ZrVCr (Imma) by DFT (r2SCAN) → energy above hull 66 meV/atom, cohesive energy 4.55 eV/atom, states at Fermi level 1.21 per eV per atom, unenhanced Sommerfeld coefficient 8.58 mJ/(mol K²), density 6.52 g/cm³
MnP$_{2}$O$_{6}$ (C2/c, #15) by r²SCAN+U → vibrational entropy (50 K) 12.6 J/(mol K), vibrational entropy (100 K) 40.5 J/(mol K), vibrational entropy (200 K) 100.8 J/(mol K), vibrational entropy (298 K) 151.2 J/(mol K), vibrational entropy (600 K) 270.0 J/(mol K), vibrational entropy (1000 K) 372.6 J/(mol K)
(110)-oriented LiNi$_{2}$Si surface (Fm$\bar{3}$m, #225), 3.9 Å thick by PBEsol+DMFT → electronic heat capacity coefficient γ 4.516 mJ/(mol K²)
Sr2Fe4CP3 (Amm2) by DFT (r2SCAN) → energy above hull 110 meV/atom, cohesive energy 4.55 eV/atom, states at Fermi level 0.32 per eV per atom, unenhanced Sommerfeld coefficient 7.6 mJ/(mol K²), density 5.07 g/cm³
V$_{5}$Se$_{2}$S$_{2}$ (C2/m, #12) by DFT (r2SCAN) → energy above hull 83 meV/atom, cohesive energy 4.79 eV/atom, states at Fermi level 0.06 per eV per atom, unenhanced Sommerfeld coefficient 1.35 mJ/(mol K²), density 5.22 g/cm³
BaMg$_{3}$Ag (P6$_{3}$/mmc, #194) by DFT (r2SCAN) → energy above hull 105 meV/atom, cohesive energy 2.07 eV/atom, states at Fermi level 0.80 per eV per atom, unenhanced Sommerfeld coefficient 9.35 mJ/(mol K²), density 3.73 g/cm³
(100)-oriented LuFe$_{2}$Si$_{2}$ surface (I4/mmm, #139), 3.9 Å thick by PBEsol+DMFT → electronic heat capacity coefficient γ 51.10 mJ/(mol K²)
NbOCl$_{3}$ (P$\bar{4}$2$_{1}$m, #113) by r²SCAN+rVV10 → isochoric heat capacity (50 K) 34.5 J/(mol K), isochoric heat capacity (100 K) 65.5 J/(mol K), isochoric heat capacity (200 K) 96.5 J/(mol K), isochoric heat capacity (298 K) 108.5 J/(mol K), isochoric heat capacity (600 K) 119.5 J/(mol K), isochoric heat capacity (1000 K) 122.5 J/(mol K); vs lab value: NbOCl3 (P42/mnm): heat capacity 120 J/(mol K) (298 K)